Calculated properties

Sr2PtZn3Al4 in P-4m2 by DFT-r2SCAN (remark: metallic, and in good metals electrons carry most of the heat) → Pugh's ratio B/G 2.09, longitudinal elastic wave velocity (v$_{l}$) 4.45 km s⁻¹, transverse sound velocity 2.40 km s⁻¹, average speed of sound 2.68 km s⁻¹, θ$_{Debye}$ 292 K, glass limit of κ$_{lat}$ 0.69 W m⁻¹ K⁻¹